Simulation summary

formula, space group, case, method, result
RuRh2Zn, P4/mmm, -, r2SCAN meta-GGA, energy above the hull (EAH) 46 meV/atom; cohesion energy 4.84 eV per atom; DOS at EF 0.57 per eV per atom; band-structure Sommerfeld coefficient γ_band 5.32 mJ/(mol K²); density ρ 11.44 g/cc
Mn3FeO4, C2/m, temperature: 300, "self-consistent phonons (a learned potential corrected by r2SCAN+U, on DFT's structure as the potential relaxed it when warm)", SCPH vibrational Helmholtz free energy at T = 300 K (r2SCAN+U-corrected ML potential) 18.5 meV/atom; phonon entropy at 300 K by SCPH using a machine-learned potential corrected to r2SCAN+U 182.4 J/(mol K); onset temperature of phonon stability by SCPH using a machine-learned potential corrected to r2SCAN+U 0.0 K; SCPH anharmonicity parameter σ at T = 300 K with an r2SCAN+U-corrected interatomic potential and no zero-point fluctuations 0.29